Calculated properties

Compound	Space group	Functional	Remark	Result
ZnCd3Hg2Se4Te2	Cm	r2SCAN+rVV10	-	unit-cell volume (Z = 2) 706.1 Å³
tetragonal CdPb2SSe2	#107	GGA-PBEsol	-	volume of the conventional unit cell 307.1 Å³; number of formula units Z 2
orthorhombic Al3CuRhPt	#25	HSE	-	volume of the unit cell 97.14 Å³; number of atoms in the cell 6
Pb3SSeTe	I4mm	r2SCAN+SOC	-	unit cell volume 371.6 Å³; number of formula units Z 2; volume per atom 30.97 Å³
Mg3CdS4	P-43m	HSEsol	-	cell volume V 182.6 Å³; number of formula units Z 1
cubic FeNb3	#225	GGA-PBEsol	-	unit cell volume (Z = 4) 247.3 Å³
CuPTe3	Cmc21	MACE-MPA-0 (machine-learned potential)	-	unit cell volume 542.0 Å³; number of atoms in the cell 20
cubic Li6W	#225	optB88-vdW	doubtful: a missing or small moment may come from starting with too little spin, or none	unit cell volume (Z = 4) 523.6 Å³
trigonal In6NP2As3	#156	GFN1-xTB (tight binding)	-	cell volume (12 atoms) 305.0 Å³
cubic Ti3ZrC4	#221	optB88-vdW	-	unit cell volume 88.39 Å³; number of formula units Z 1; volume per atom 11.05 Å³
Cr4Mn2Ga3N3	C2/c	r²SCAN	-	unit-cell volume (48 atoms) 566.4 Å³
CuCoInO4	Imma	r2SCAN+U	-	conventional cell volume (Z = 4) 305.8 Å³
tetragonal Zn4Dy8Ba5O21	#87	r²SCAN	-	unit cell volume 1077 Å³; number of atoms in the cell 76
tetragonal Al4CuRh3	#123	r²SCAN	-	volume of the conventional unit cell (8 atoms) 105.1 Å³; volume per atom 13.14 Å³
monoclinic AuSe	#12	PET-OMAD-S (machine-learned potential)	doubtful: it relaxed to a cell whose proportions differ from the given one's by over 8%	unit cell volume (Z = 4) 178.3 Å³; volume per atom 22.29 Å³
orthorhombic Al3RuWTi	#38	r²SCAN	-	unit cell volume (Z = 2) 177.1 Å³
triclinic PbB2ZrS5O	#1	SevenNet-l3i5 (machine-learned potential)	-	volume of the unit cell (Z = 1) 209.5 Å³
rutile TiO2	#136	PBEsol+U	-	cell volume V 63.39 Å³; number of atoms in the cell 6
monoclinic MnNaRb2O4	#11	r2SCAN+U	-	cell volume V (Z = 2) 276.8 Å³; volume per atom 17.30 Å³
trigonal OsMnBaO6	#149	SevenNet-0 (machine-learned potential)	-	volume of the conventional unit cell (Z = 1) 136.7 Å³
TaNbMo	I4/mmm	r2SCAN+SOC	-	volume of the conventional unit cell 410.4 Å³; number of atoms in the cell 24
monoclinic BaTe2	#12	r2SCAN+rVV10	-	unit cell volume (6 atoms) 240.3 Å³
monoclinic Ti3N2O	#12	MACE-MPA-0 (machine-learned potential)	-	unit cell volume (Z = 4) 234.9 Å³
monoclinic SnO2	#12	r²SCAN	-	conventional cell volume 229.8 Å³; number of formula units Z 6